Formula; Space group; Theory; Result; observed
NaCaF4; C2/m; r²SCAN; "energy above hull 45 meV/atom; cohesive energy 4.18 eV/atom; density 2.96 g/cm³"; -
KCu3O2(AsO4)2; C2/m; r²SCAN; "energy above hull 104 meV/atom; cohesive energy 3.93 eV/atom; density 4.25 g/cm³"; -
monoclinic Cu2GeS3; Cc; r²SCAN; "energy above hull 9 meV/atom; cohesive energy 3.83 eV/atom; density 4.48 g/cm³"; density = 4.36 g/cm³
SrMg30NiO32; P4/mmm; r²SCAN+U; "energy above hull 43 meV/atom; density 3.76 g/cm³"; -